Simulation summary

Crystal, Space group, Case, Theory, Result
Nb13VAlB30, P-6m2, (0001) surface, r2SCAN, E_vac − E_F 3.98 eV
tetragonal Cs4RhO5, I4, -, r2SCAN, average Bader volume of Cs 34.0 Å3; average Bader volume of Rh 12.6 Å3; average Bader volume of O 16.2 Å3